Compound, Symmetry, Case, measured, Method, Result
LiLa2TaO6, P21/c, at 6 GPa, -, r²SCAN+D3(BJ)-ATM, electron effective mass 1.90 electron masses
LuCoTe, F-43m, -, -, r²SCAN, formation energy -0.68 eV per atom
Rb3Pb2PaO6, P-3m1, -, -, r²SCAN, hole mass (in the ab plane) 2.3 m_e; hole mass (along c) 1.4 m_e
Cu3(SeO3)2F2, C2/m, -, -, r²SCAN+U+rVV10, Neel temperature 71 K; mean field temperature 176 K; Curie Weiss temperature -166 K; magnon bandwidth 125 meV; fastest magnon speed 28 km/s; slowest magnon speed 5.7 km/s
Tl2CaMnBr6, R-3, -, -, r²SCAN+U+rVV10, hole mass (in the ab plane) 2.2 m_e; hole mass (along c) 5.1 m_e
HgF, I4/mmm, -, density 8.73 g/cm³ (288 K), HSE06+D3, density 9.485 g/cm³
BaCaBiSbO6, R3, -, -, GGA-PBEsol, static dielectric constant 24.3
Cs2Ag2GeS4, Fddd, -, -, r²SCAN+rVV10, energy above hull 0.0 meV/atom; cohesive energy 3.52 eV/atom; density 4.42 g/cm³